{"compound": "Ag9Al5In", "space_group": "R3, No. 146", "method": "HSE", "cell volume V (hexagonal axes) [Å³]": 850.5, "number of atoms in the cell": 45}
{"compound": "selenium trioxide", "space_group": "Ama2, No. 40", "method": "HSE06+D3", "unit cell volume (Z = 4) [Å³]": 245.5}
{"compound": "TiIr2Cu", "space_group": "P4/mmm, No. 123", "method": "WC", "unit cell volume [Å³]": 54.46, "number of formula units Z": 1}
{"compound": "W2Sn2S5Se3", "space_group": "P3m1, No. 156", "method": "rev-vdW-DF2", "cell volume V [Å³]": 259.3, "number of formula units Z": 1}
{"compound": "InGa2NAs2", "space_group": "P3m1, No. 156", "method": "LDA", "conventional cell volume (Z = 1) [Å³]": 118.8}
{"compound": "BiBeO2Cl", "space_group": "C2221", "method": "r2SCAN+rVV10", "cell volume V (Z = 4) [Å³]": 278.2, "volume per atom [Å³]": 13.91}
{"compound": "spinel CdCr2O4", "space_group": "Fd-3m", "method": "AM05", "cell volume V (56 atoms) [Å³]": 628.3}
{"compound": "Rb3Ba2NpS6", "space_group": "C2/m", "method": "r2SCAN+rVV10", "unit cell volume [Å³]": 757.0, "number of atoms in the cell": 24}
{"compound": "Pd8ZnAl2", "space_group": "C2/m, No. 12", "method": "r²SCAN", "cell volume (22 atoms) [Å³]": 319.9, "volume per atom [Å³]": 14.54}
{"compound": "SrAu2SiS4", "space_group": "I222, No. 23", "method": "GGA-PBEsol", "cell volume (16 atoms) [Å³]": 362.1}
{"compound": "Y4AgAl3", "space_group": "P4/mmm", "method": "r²SCAN", "unit cell volume (8 atoms) [Å³]": 188.8}
{"compound": "TaMoPt4", "space_group": "Pmmm", "method": "rev-vdW-DF2", "volume of the unit cell (6 atoms) [Å³]": 93.12}
{"compound": "Co2AlSi2", "space_group": "P-3m1", "method": "BEEF-vdW", "unit-cell volume [Å³]": 62.05, "number of atoms in the cell": 5, "volume per atom [Å³]": 12.41}
{"compound": "W2CSi", "space_group": "Pmn21", "method": "r²SCAN", "unit cell volume (8 atoms) [Å³]": 103.5}
{"compound": "LaCuGe2", "space_group": "Cmcm, No. 63", "method": "r2SCAN+rVV10", "cell volume V (16 atoms) [Å³]": 317.6}
{"compound": "SrHgSiS4", "space_group": "Ama2, No. 40", "method": "GGA-PBE", "cell volume V [Å³]": 698.0, "number of atoms in the cell": 28}
{"compound": "BaAl4", "space_group": "I4/mmm, No. 139", "method": "MACE-MPA-0 (machine-learned potential)", "unit cell volume (10 atoms) [Å³]": 237.1, "volume per atom [Å³]": 23.71}
{"compound": "vacancy-ordered double perovskite Cs2RuBr6", "method": "MACE-MPA-0 (machine-learned potential)", "conventional cell volume [Å³]": 1333, "number of atoms in the cell": 36}
{"compound": "MgNiP2O7", "space_group": "C2, No. 5", "method": "r2SCAN+U", "conventional cell volume [Å³]": 233.0, "number of atoms in the cell": 22}
{"compound": "ZrVF6", "space_group": "I4/mmm, No. 139", "method": "r2SCAN+rVV10", "unit cell volume [Å³]": 267.3, "number of atoms in the cell": 16, "volume per atom [Å³]": 16.70}
{"compound": "ordered Nb2Se0.25S0.75", "space_group": "I4mm, No. 107", "method": "GFN1-xTB (tight binding)", "remark": "doubtful: it relaxed to a cell whose proportions differ from the given one's by over 8%", "volume of the conventional unit cell [Å³]": 408.9, "number of atoms in the cell": 24}
{"compound": "PbBiAsO5", "space_group": "P-1, No. 2", "method": "HISS", "volume of the conventional unit cell (Z = 2) [Å³]": 264.7}
{"compound": "NaAuPb2", "space_group": "Cmcm, No. 63", "method": "r²SCAN", "cell volume V (16 atoms) [Å³]": 433.1, "volume per atom [Å³]": 27.07}
{"compound": "CsInRu(CN)6", "space_group": "F-43m, No. 216", "method": "r²SCAN", "unit cell volume (60 atoms) [Å³]": 1238, "volume per atom [Å³]": 20.64}